Q: What does r²SCAN+SOC give for positive charge carriers (holes) in alpha-boron (R-3m)?
A: The S at carrier concentration 1e+18 cm⁻³ and T = 600 K is 482 μV/K, the S at carrier concentration 1e+19 cm⁻³ and T = 600 K is 287 μV/K and the S at carrier concentration 1e+20 cm⁻³ and T = 600 K is 121 μV/K.

Task: estimate the r²SCAN+rVV10 result for Na2RuBr6 (P2_1/c).
Answer: E_hull 0.0 meV/atom, cohesive energy per atom 2.98 eV/atom and volumetric mass density 4.36 g/cm³

Q: What does r²SCAN+U give for Li3FeV(P2O7)2 (P1)?
A: The E_f is -2.50 eV/atom.

Q: What does r²SCAN shifted to the HSE06 gap give for CsPrCr2O8 (P-3m1)?
A: The ordinary refractive index at 589 nm is 1.90 and the nc(589 nm) is 1.93.